DFT results

Ca3ScPd12Ge2 (P21/m)
functional: DFT (r2SCAN)
net moment: 0.00 μB/formula unit

La2Fe2Co12Zn3 (R32)
functional: DFT (r2SCAN)
net magnetisation: 24.15 μB per formula unit

Ba2IrZn (R3m)
functional: r2SCAN+rVV10
net magnetic moment: 0.00 μB per formula unit

RbNb6S8 (P-6)
functional: DFT (r2SCAN)
magnetic moment: 0.00 μB per formula unit

ZnSe (P6222)
functional: HSE06+D3
net moment per formula unit: 0.00 μB

Cs2Pt (P63/mmc)
functional: DFT (r2SCAN)
total magnetic moment: 0.00 μB per formula unit

FeNi3Si2 (P-3m1)
functional: DFT-PBE
remark: other calculations of this phase find no net moment
magnetic moment per formula unit: 1.06 μB

HfZrAu (I4mm)
functional: DFT (r2SCAN)
magnetic moment: 0.00 μB per formula unit

Ti4O5 (I4/m)
functional: DFT (r2SCAN)
net magnetic moment: 0.00 μB/formula unit

K2VS2O7 (P21212)
functional: PBE+U
remark: another spin order may be lower
total spin moment: 3.0 μB per formula unit

Pb3TiO4 (Cm)
functional: r2SCAN+U+rVV10
total magnetic moment per formula unit: 0.00 μB

Li2ScHO2 (P-3m1)
functional: DFT (r2SCAN)
magnetic moment: 0.00 μB/formula unit